DFT results

PET-OMat-S (machine-learned potential) run on Ti-Ru-Ni-Al compound TiRu₂NiAl₂ (Cmmm) (remark: without LO-TO splitting) finished: top zone-centre optical mode = 348 1/cm
PET-OMat-S (machine-learned potential) run on W-Ru-Al compound WRu₃Al₂ (P4/mmm), +1% biaxial strain in the (100) plane (remark: without LO-TO splitting) finished: top zone-centre optical mode = 344 1/cm
SevenNet-0 (machine-learned potential) run on W-Ru-Ni compound W₂Ru₇Ni (P3m1) (remark: without LO-TO splitting) finished: top zone-centre optical mode = 264 1/cm
DFT (r2SCAN) run on Bi6RuO12 (P-1) (remark: without LO-TO splitting) finished: top zone-centre optical mode = 665 1/cm
DFT-PBEsol run on Ca-Pt-Au compound Ca₂PtAu (Fm-3m) (remark: without LO-TO splitting) finished: top zone-centre optical mode = 222 1/cm
r²SCAN+U run on MnV3O9 (C2/c) (remark: without LO-TO splitting) finished: top zone-centre optical mode = 996 1/cm
DFT (LDA) run on NaAuSe (sodium gold selenide) (P6₃/mmc) (remark: without LO-TO splitting) finished: top zone-centre optical mode = 163 1/cm
PET-OMat-S (machine-learned potential) run on Cr-Fe-Ni compound CrFe₄Ni (F-43m) (remark: without LO-TO splitting) finished: top zone-centre optical mode = 417 1/cm
DFT-PBEsol run on MgCN₂ (P6₃/mmc), +2.25% shear strain between [1-100] and [0001] (remark: without LO-TO splitting) finished: top zone-centre optical mode = 2256 1/cm
r²SCAN+U run on Mg₃MnO₄ (magnesium manganese oxide) (Pmmm) (remark: without LO-TO splitting) finished: top zone-centre optical mode = 589 1/cm
DFT-PBEsol run on YInSe₃ (yttrium indium selenide) (Pnma) (remark: without LO-TO splitting) finished: top zone-centre optical mode = 214 1/cm
PET-OMat-S (machine-learned potential) run on Ta3VW2C3 (P3m1) (remark: without LO-TO splitting) finished: top zone-centre optical mode = 657 1/cm
DFT (r2SCAN) run on Ba₃TaO₆ (barium tantalum oxide) (C2/m) (remark: has imaginary modes; without LO-TO splitting) finished: top zone-centre optical mode = 727 1/cm
PET-OMat-S (machine-learned potential) run on Ca2YS3 (P-3m1), -3% uniaxial strain along [0001] (remark: without LO-TO splitting) finished: top zone-centre optical mode = 298 1/cm
Stillinger-Weber (force field) run on ordered Hg₀.₂₅Cd₀.₇₅Se (P-43m) (remark: without LO-TO splitting) finished: top zone-centre optical mode = 252 1/cm
MACE-MPA-0 (machine-learned potential) run on ordered Mg₀.₈Zn₀.₂S₀.₂Se₀.₂Te₀.₆ (Cm) (remark: without LO-TO splitting) finished: top zone-centre optical mode = 313 1/cm